Within DFT (r2SCAN), Zn5In2S8 (I-4m2) is found to have a powder SHG coefficient of 12.7 pm/V, a maximum SHG coefficient d for parallel pump and harmonic polarizations of 17.4 pm/V and a Miller's delta of 0.134 pm/V. Within DFT (r2SCAN), melilite-type La2Be2GeO7 is found to have a powder SHG coefficient of 0.37 pm/V, a maximum SHG coefficient d for parallel pump and harmonic polarizations of 0.50 pm/V and a Miller's delta of 0.020 pm/V. Within DFT (r2SCAN), ScSnF7 (P2_1) is found to have a powder SHG coefficient of 0.08 pm/V, a maximum SHG coefficient d for parallel pump and harmonic polarizations of 0.13 pm/V and a Miller's delta of 0.032 pm/V. Within DFT (r2SCAN), ordered Ag2Se0.5S0.5 (P4mm) is found to have a powder SHG coefficient of 7.51 pm/V, a maximum SHG coefficient d for parallel pump and harmonic polarizations of 9.63 pm/V and a Miller's delta of 0.025 pm/V. CdInPS (R3m) was studied in DFT (r2SCAN), where its powder SHG coefficient equals 30.2 pm/V, its maximum SHG coefficient d for parallel pump and harmonic polarizations equals 41.7 pm/V and its Miller's delta equals 0.115 pm/V. zinc-blende gallium nitride (F-43m) was studied in DFT (r2SCAN), where its powder SHG coefficient equals 4.30 pm/V, its maximum SHG coefficient d for parallel pump and harmonic polarizations equals 5.88 pm/V, its refractive index (RI) equals 2.346 and its Miller's delta equals 0.047 pm/V. As measured, GaN (F-43m) has a refractive index of 2.5 (zincblende, at 413 nm). Within DFT (r2SCAN), RbMg(CO3)F (P-62m) is found to have a powder SHG coefficient of 0.53 pm/V, a maximum SHG coefficient d for parallel pump and harmonic polarizations of 0.77 pm/V and a Miller's delta of 0.222 pm/V. Within DFT (r2SCAN), Ag3TaTe2Se2 (Cmm2) is found to have a powder SHG coefficient of 6.60 pm/V, a maximum SHG coefficient d for parallel pump and harmonic polarizations of 9.96 pm/V and a Miller's delta of 0.053 pm/V. Within DFT (r2SCAN), BaCa2WN4 (Pmn2_1) is found to have a powder SHG coefficient of 6.99 pm/V, a maximum SHG coefficient d for parallel pump and harmonic polarizations of 9.10 pm/V and a Miller's delta of 0.124 pm/V. Within DFT (r2SCAN), CaLaAsTe (R3m) is found to have a powder SHG coefficient of 9.92 pm/V, a maximum SHG coefficient d for parallel pump and harmonic polarizations of 14.2 pm/V and a Miller's delta of 0.023 pm/V. Within DFT (r2SCAN), SrGa2Sb2O7 (R32) is found to have a powder SHG coefficient of 2.05 pm/V, a maximum SHG coefficient d for parallel pump and harmonic polarizations of 2.97 pm/V and a Miller's delta of 0.142 pm/V. Within DFT (r2SCAN), tellurium tetrafluoride (P2_12_12_1) is found to have a powder SHG coefficient of 0.60 pm/V, a maximum SHG coefficient d for parallel pump and harmonic polarizations of 0.82 pm/V and a Miller's delta of 0.121 pm/V. Within DFT (r2SCAN), ordered CdTe0.75Se0.25 (R3m) is found to have a powder SHG coefficient of 49.2 pm/V, a maximum SHG coefficient d for parallel pump and harmonic polarizations of 83.2 pm/V and a Miller's delta of 0.190 pm/V. Ti3TeO8 (P1) was studied in DFT (r2SCAN), where its powder SHG coefficient equals 4.02 pm/V, its maximum SHG coefficient d for parallel pump and harmonic polarizations equals 6.57 pm/V and its Miller's delta equals 0.251 pm/V. pyrargyrite silver thioantimonite was studied in DFT (r2SCAN), where its powder SHG coefficient equals 21.1 pm/V, its maximum SHG coefficient d for parallel pump and harmonic polarizations equals 50.8 pm/V and its Miller's delta equals 0.049 pm/V. Within DFT (r2SCAN), gallium arsenate (C222_1) is found to have a powder SHG coefficient of 0.25 pm/V, a maximum SHG coefficient d for parallel pump and harmonic polarizations of 0.34 pm/V and a Miller's delta of 0.047 pm/V. BaYSi4N7 (P6_3mc) was studied in DFT (r2SCAN), where its powder SHG coefficient equals 3.27 pm/V, its maximum SHG coefficient d for parallel pump and harmonic polarizations equals 6.40 pm/V and its Miller's delta equals 0.056 pm/V. Within DFT (r2SCAN), Bi2GeO5 (Cm) is found to have a powder SHG coefficient of 4.37 pm/V, a maximum SHG coefficient d for parallel pump and harmonic polarizations of 7.99 pm/V and a Miller's delta of 0.100 pm/V. CuAuGa2O4 (P-6m2) was studied in DFT (r2SCAN), where its powder SHG coefficient equals 0.87 pm/V, its maximum SHG coefficient d for parallel pump and harmonic polarizations equals 1.26 pm/V and its Miller's delta equals 0.005 pm/V. Within DFT (r2SCAN), calcium tartrate (C222_1) is found to have a powder SHG coefficient of 0.58 pm/V, a maximum SHG coefficient d for parallel pump and harmonic polarizations of 0.79 pm/V and a Miller's delta of 0.115 pm/V. Within DFT (r2SCAN), 6H-zinc selenide is found to have a powder SHG coefficient of 13.6 pm/V, a maximum SHG coefficient d for parallel pump and harmonic polarizations of 25.8 pm/V and a Miller's delta of 0.088 pm/V. Within DFT (r2SCAN), Ag4SiS4 (C2) is found to have a powder SHG coefficient of 45.3 pm/V, a maximum SHG coefficient d for parallel pump and harmonic polarizations of 67.3 pm/V and a Miller's delta of 0.176 pm/V. Within DFT (r2SCAN), ordered Sr0.5Ca0.5CO3 (Pmc2_1) is found to have a powder SHG coefficient of 0.81 pm/V, a maximum SHG coefficient d for parallel pump and harmonic polarizations of 1.14 pm/V and a Miller's delta of 0.168 pm/V. Within DFT (r2SCAN), Te2Se (R3m) is found to have a powder SHG coefficient of 153 pm/V, a maximum SHG coefficient d for parallel pump and harmonic polarizations of 267 pm/V and a Miller's delta of 0.016 pm/V. Within DFT (r2SCAN), Ba2Ca2SbAsO (I4mm) is found to have a powder SHG coefficient of 14.1 pm/V, a maximum SHG coefficient d for parallel pump and harmonic polarizations of 16.5 pm/V and a Miller's delta of 0.045 pm/V. Within DFT (r2SCAN), Mg2Ge2As3P (C2) is found to have a powder SHG coefficient of 88.7 pm/V, a maximum SHG coefficient d for parallel pump and harmonic polarizations of 122 pm/V and a Miller's delta of 0.141 pm/V. Within DFT (r2SCAN), strontium nitrate (Fdd2) is found to have a powder SHG coefficient of 0.54 pm/V, a maximum SHG coefficient d for parallel pump and harmonic polarizations of 0.76 pm/V and a Miller's delta of 0.174 pm/V.